Q: What does PBEsol+DMFT give for TiNbN (space group P4/nmm)?
A: The electronic specific-heat coefficient γ is 3.138 mJ/(mol K²).

Task: estimate the r²SCAN result for Mo2Ga2C (space group P63/mmc).
Answer: heat capacity per unit mass at room temperature 0.319 kJ/(kg K) and electronic heat capacity 1.5 J/(mol K)